{"formula": "ScNbGa2", "sg": "P4/mmm", "xc": "PBEsol", "unit cell volume [Å³]": 67.42, "number of atoms in the cell": 4}
{"formula": "Y2Cu6Zn11", "sg": "R-3m", "xc": "r2SCAN", "unit cell volume (hexagonal axes) [Å³]": 834.5, "number of formula units Z": 3}
{"formula": "Bi4O3S3", "sg": "C2", "xc": "r²SCAN+D3(BJ)-ATM", "unit cell volume [Å³]": 433.7, "number of atoms in the cell": 20}
{"formula": "Ba3STe2", "sg": "I4/mmm", "xc": "r2SCAN", "unit cell volume [Å³]": 486.2, "number of formula units Z": 2, "volume per atom [Å³]": 40.52}
{"formula": "monoclinic Cu2SiS3", "xc": "vdW-DF3-opt1", "unit cell volume [Å³]": 413.8, "number of formula units Z": 4}
{"formula": "BaTiN2", "sg": "I-42d", "xc": "HSEsol", "unit cell volume [Å³]": 263.2, "number of atoms in the cell": 16, "volume per atom [Å³]": 16.45}
{"formula": "Mn5Ge3", "sg": "P63/mcm", "xc": "r2SCAN", "unit cell volume (Z = 2) [Å³]": 223.8}
{"formula": "trirutile nickel tantalate", "xc": "revTPSS", "unit cell volume [Å³]": 204.5, "number of atoms in the cell": 18}
{"formula": "Fe2GeS2Se", "sg": "Pc", "xc": "PBEsol", "unit cell volume [Å³]": 169.1, "number of formula units Z": 2}
{"formula": "Zr4TaNbSi4", "sg": "P4/m", "xc": "r2SCAN", "unit cell volume (10 atoms) [Å³]": 176.8}
{"formula": "Ga2NP", "sg": "P-6m2", "xc": "LDA", "unit cell volume [Å³]": 75.04, "number of formula units Z": 1, "volume per atom [Å³]": 18.76}
{"formula": "CdMnGeO4", "sg": "Imma", "xc": "PBEsol", "unit cell volume (28 atoms) [Å³]": 333.9, "volume per atom [Å³]": 11.92}
{"formula": "AuFeMn2O6", "sg": "R3", "xc": "PBEsol", "unit cell volume (hexagonal axes, Z = 3) [Å³]": 308.5}
{"formula": "AuCu3-type YTl3", "sg": "Pm-3m", "xc": "PBEsol", "unit cell volume (Z = 1) [Å³]": 102.3}
{"formula": "YScInGa", "sg": "F-43m", "xc": "r2SCAN", "unit cell volume [Å³]": 362.8, "number of formula units Z": 4}
{"formula": "BaAu2Ge2", "sg": "I4/mmm", "xc": "PET-OMat-S (machine-learned potential)", "unit cell volume [Å³]": 236.7, "number of atoms in the cell": 10, "volume per atom [Å³]": 23.67}
{"formula": "Sr2ZrTiO6", "sg": "P4mm", "xc": "PBEsol", "unit cell volume (10 atoms) [Å³]": 132.1}
{"formula": "zinc-blende cadmium oxide", "xc": "PET-OMat-S (machine-learned potential)", "unit cell volume [Å³]": 136.7, "number of atoms in the cell": 8}
{"formula": "HgZn3SeTe3", "sg": "R3m", "xc": "SevenNet-l3i5 (machine-learned potential)", "unit cell volume (hexagonal axes) [Å³]": 715.0, "number of formula units Z": 3}
{"formula": "B1 indium nitride", "xc": "PBE", "unit cell volume [Å³]": 104.4, "number of atoms in the cell": 8, "volume per atom [Å³]": 13.05}
{"formula": "Li2AuSn2", "sg": "I41/amd", "xc": "r2SCAN", "unit cell volume (Z = 4) [Å³]": 427.8, "volume per atom [Å³]": 21.39}
{"formula": "Ca4MgS5", "sg": "Immm", "xc": "r2SCAN", "unit cell volume [Å³]": 440.6, "number of atoms in the cell": 20, "volume per atom [Å³]": 22.03}
{"formula": "Sr3CaHg2Ge2", "sg": "P-4m2", "xc": "MACE-MPA-0 (machine-learned potential)", "unit cell volume (8 atoms) [Å³]": 234.1}
{"formula": "Cs2CuAuS4", "sg": "Amm2", "xc": "r2SCAN", "unit cell volume [Å³]": 589.8, "number of atoms in the cell": 16}